First-principles data

We ran AM05 on Pb₅Bi₂OSe (P4/mmm) and found that its unit cell volume is 270.1 Å³, its number of atoms in the cell is 9 and its volume per atom is 30.01 Å³.
When CaHgZnTe₃ (P3m1) is calculated with DFT (PBEsol), the unit-cell volume (Z = 1) is 207.7 Å³.
We ran r2SCAN+rVV10 on Sr₂SnTe₃ (P3̄m1) and found that its cell volume V is 213.4 Å³ and its number of atoms in the cell is 6.
We ran PET-OMat-S (machine-learned potential) on MnCo₂ (Fd3̄m) and found that its unit cell volume is 295.0 Å³ and its number of atoms in the cell is 24.
We ran r2SCAN meta-GGA on HfSnSi₂CGe₃ (Cm) and found that its unit cell volume (Z = 2) is 322.4 Å³.
When YSc₂InN₄ (I4/mmm) is calculated with r2SCAN meta-GGA, the unit cell volume (16 atoms) is 201.5 Å³.
We ran r2SCAN meta-GGA on CdZn₅O₆ (C222) and found that its unit cell volume (Z = 2) is 298.7 Å³.
When IrRh (P4/mmm) is calculated with vdW-DF-cx, the unit cell volume is 27.74 Å³, the number of formula units Z is 1 and the volume per atom is 13.87 Å³.
When RbAlPBr (Cc) is calculated with PET-MAD-S 1.6 (machine-learned potential), the cell volume V (Z = 4) is 515.4 Å³.
When HfMgTi₂P₂ (I4mm) is calculated with SevenNet-0 (machine-learned potential), the volume of the conventional unit cell is 192.6 Å³, the number of formula units Z is 2 and the volume per atom is 16.05 Å³.
When InGaO₃ (R3̄c) is calculated with DFT (PBE), the unit cell volume (hexagonal axes) is 337.3 Å³ and the number of formula units Z is 6.
We ran HSE12 on La₄WAs₂Te (P2/m) and found that its unit-cell volume (Z = 1) is 245.3 Å³.